First-principles data

When Ba2Au4In3Ga [P-4m2] is calculated with r2SCAN, the σ_abs/V for a small spherical nanoparticle in water at λ = 400–700 nm is 26 μm²/μm³ and the σ_abs/V for a small spherical nanoparticle in water at λ = 700–1350 nm is 4.7 μm²/μm³.

When Ni4GeSi3 [Pm, no. 6] is calculated with r2SCAN, the σ_abs/V for a small spherical nanoparticle in water at λ = 400–700 nm is 14 μm²/μm³ and the σ_abs/V for a small spherical nanoparticle in water at λ = 700–1350 nm is 7.0 μm²/μm³.